1. monoclinic CaBiF₅ (No. 14): r2SCAN meta-GGA computed direct band gap 5.22 eV, computed energy gap including spin-orbit interaction 4.52 eV
2. monoclinic KAsSe₂ (No. 9), based on the r²SCAN-rVV10 crystal structure: an optimally tuned hybrid with spin-orbit coupling computed direct band gap 3.02 eV
3. triclinic Ag₃ClF₃ (No. 2): HSE06 hybrid DFT computed direct band gap 1.24 eV
4. monoclinic dithallium tritelluride (No. 9): rev-vdW-DF2 computed direct band gap 0.59 eV; vs lab value: Tl2Te3 (C2/c): band gap = 0.7 eV